{"compound": "La2Mo2O7", "space_group": "Pnnm", "system": "neutral O vacancy, site 2a at 0 0 0, O-rich", "method": "r2SCAN+U", "change of net moment [μB]": 2}
{"compound": "orthorhombic MnAlF5", "space_group": "Cmcm, no. 63", "system": "neutral V_F, Wyckoff site 8f, x = 0, y = 0.17, z = 0.12, F-rich chemical potential", "method": "r2SCAN+U", "change of net moment [μB]": 1}
{"compound": "orthorhombic ordered Sn0.5Ge0.5O2", "space_group": "Cmmm, no. 65", "system": "neutral V_Sn, Sn-rich regime", "method": "DFT-r2SCAN", "change of net moment [μB]": 0.0}
{"compound": "hexagonal UCoAl4", "space_group": "P-62m, no. 189", "system": "neutral V_Al, 3f site (0.74, 0, 0), under Al-rich conditions", "method": "DFT-r2SCAN", "change of net moment [μB]": 0.2}
{"compound": "orthorhombic La2ZnO4", "space_group": "Pnma, no. 62", "system": "neutral V_Zn, Zn-rich regime", "method": "DFT-r2SCAN", "change of net moment [μB]": 0.0}
{"compound": "scheelite-type HfGeO4", "system": "neutral V_Ge, Ge-rich regime", "method": "DFT-r2SCAN", "change of net moment [μB]": 0.0}
{"compound": "rutile CoF2", "system": "neutral V_Co, Co-rich regime", "method": "r2SCAN+U", "change of net moment [μB]": 1}
{"compound": "ZnV2O4", "space_group": "I41/a", "system": "neutral Zn vacancy, Zn-rich", "method": "r2SCAN+U", "change of net moment [μB]": 0.0}